Compound & Symmetry & System & Method & Remark & Result \\
\hline
non-crystalline Zn$_{0.63}$Sn$_{0.29}$Al$_{0.08}$O$_{1.33}$ & - & - & r2SCAN with HSE06's shift & a learned potential made the glass & real part of the refractive index at 633 nm 2.020 \\
CrRh4 & I4/m & - & DFT (r2SCAN) & - & Cr 3d projected DOS at the Fermi level (states/eV per Cr atom) 0.79; Rh 4d projected DOS at the Fermi level (states/eV per Rh atom) 0.87 \\
Fm-3m SnTe(110) on P21/m ZrS3(001) & - & - & r2SCAN+rVV10 & - & separation work 0.30 J m-2; shortest interatomic distance across the interface 3.39 Å; interface dipole barrier -0.34 eV \\
melilite-type Ba$_2$CuGe$_2$O$_7$ & - & - & DFT (r2SCAN) & - & pressure shift rate of the highest-frequency vibrational mode 8.6 cm-1/GPa; Grüneisen parameter γ$_i$ of the highest-wavenumber mode 0.85; min. Grüneisen γ (modes ≥ 50 cm-1) -1.1; modulus of volume elasticity 82 GPa \\
Li$_4$CaSb$_2$ & R$\bar{3}$m, no. 166 & - & the RPA on the bulk modulus (on r2SCAN's orbitals) & - & random phase approximation (RPA) bulk modulus B 36.2 GPa \\
La2NiPt3Ga4 & P-4m2 & - & DFT (r2SCAN) & - & closest Ni–Ga contact distance 2.48 Å; closest Pt–Ga contact distance 2.48 Å; closest La–Pt contact distance 3.30 Å \\
MgAg$_4$Au$_5$ & P4/mmm, no. 123 & - & DFT (r2SCAN) & - & worst-axis resistivity scaling figure of merit ρ$_0$ × λ 11.8 ×10⁻¹⁶ Ω m² \\
ordered Mg$_{0.75}$Cd$_{0.25}$Se & P$\bar{4}$3m, no. 215 & - & GW (G₀W₀@r2SCAN) & - & calculated smallest direct band-gap energy E$_g$,dir 3.79 eV; QP renormalization factor Z$_{VBM}$ 0.78; spectral weight of the quasiparticle peak at the CBM 0.82; calculated E$_{gap}$ with SO coupling 3.67 eV; calculated lowest direct bandgap including spin-orbit interaction 3.67 eV \\
GeAsTe3 & P-31m & holes & r2SCAN + spin-orbit coupling & The undoped crystal's own electrons and holes change the coefficient by 10 μV/K or more up to 10¹⁹ per cm³ at 600 K and up to 10²⁰ at 900 K, and the second set's often at heavier doping and lower temperature too. Those values, of which some even have their sign reversed, hang on the gap, and on giving electrons and holes the same relaxation time. r2SCAN usually makes a gap too narrow. HSE06 gives these bands a gap of 0.53 eV & S (600 K, doping 1e+18 cm⁻³) 9 μV/K; S (600 K, doping 1e+19 cm⁻³) 382 μV/K; S (600 K, doping 1e+20 cm⁻³) 222 μV/K; S (600 K, doping 1e+21 cm⁻³) 66 μV/K \\
Na$_2$LiAsSe$_4$ & I$\bar{4}$, no. 82 & - & hybrid DFT (HSE06) & - & calculated energy band gap 1.80 eV \\
Ba$_2$Ga$_2$O$_5$ & C2/m, no. 12 & - & DFT (r2SCAN) & - & lowest q = 0 optical phonon frequency ν$_{opt}$ (minus sign if imaginary) 72.08 1/cm; average lattice thermal conductivity at 300 K 2.915 W/(m·K); directionally averaged lattice thermal conductivity at 300 K without isotope scattering 2.919 W/(m·K) \\
CsBaVF$_6$ & Imma, no. 74 & - & r2SCAN+U & - & E$_f$ -3.53 eV/atom \\
Cd(VO)$_2$(PO$_4$)$_2$ & P2$_1$/c, no. 14 & - & r2SCAN+U shifted to the HSE06 gap & - & n at 589 nm along the indicatrix axis 43° from the crystallographic c axis 1.81; principal refractive index at 589 nm (46° from a) 1.90; real part of the refractive index for E ∥ b at 589 nm 1.94 \\
Y$_3$RuO$_7$ & C222$_1$, no. 20 & - & r2SCAN and HSE06 & signs depend on the cell's orientation & piezoelectric polarisation per unit strain, e$_{14}$ -0.20 C/m²; piezoelectric polarisation per unit strain, e$_{25}$ 0.05 C/m²; piezoelectric polarisation per unit strain, e$_{36}$ -0.06 C/m² \\
CdGa4As4Se & R3m & (01-120) surface, ending in CdGa4As4Se over CdGa4As4Se & DFT (r2SCAN) & - & γ$_{avg}$ 0.62 J m-2; mean tensile surface stress averaged over in-plane directions 0.4 N/m \\
Sr$_5$Ge$_2$P$_6$ & Pbam, no. 55 & - & r2SCAN+rVV10 & - & electron effective mass along the c axis 0.13 m0; electron effective mass along the b axis 0.47 m0; electron mass parallel to the a-axis 0.54 m0 \\
MgAg$_2$In & Fm$\bar{3}$m, no. 225 & - & hybrid DFT (HSE06) & - & average DOS within approximately ±0.2 eV of the Fermi level 0.180 states/eV per atom; average v$_F$ 16.22 10⁵ m/s \\
Cs$_2$RbHfOF$_5$ & I4mm, no. 107 & - & DFT (r2SCAN) & - & ab-plane hole mass 4.2 m0; c-axis hole effective mass 50 m0 \\
sulfur trioxide & P2$_1$/c, no. 14 & p-type transport & r2SCAN + spin-orbit coupling & - & maximum power factor divided by relaxation time at 300 K 7.3 ×10¹⁰ W/(m K² s); maximum power factor divided by relaxation time at 600 K 11 ×10¹⁰ W/(m K² s); maximum power factor divided by relaxation time at 900 K 12 ×10¹⁰ W/(m K² s) \\
Cr$_2$FeNi$_9$ & P4/mmm, no. 123 & - & DFT (r2SCAN) & - & ε′(633 nm) -6.4; imaginary permittivity ε″ at 633 nm 31 \\
Ca$_4$MgNi$_3$Si$_8$O$_{24}$ & C2, no. 5 & - & r2SCAN+U & - & volume per atom 10.9 A^3/atom \\
Ta$_2$PtSe$_6$ & C2/m, no. 12 & - & hybrid DFT (HSE06) & - & calculated energy band gap 0.00 eV \\
β-vanadium pentoxide & - & vanadium vacancy, site 2e at 0.74 0.25 0.22, in equilibrium with the phases into which the crystal would decompose & r2SCAN+rVV10 with HSE06 band edges & - & formation energy in the -5 charge state with the Fermi level at the valence band maximum 15.99 eV \\
wurtzite boron nitride & - & conduction electrons & r2SCAN + spin-orbit coupling & - & S (300 K, doping 1e+18 cm⁻³) -441 μV/K; S (300 K, doping 1e+19 cm⁻³) -248 μV/K; S (300 K, doping 1e+20 cm⁻³) -88 μV/K \\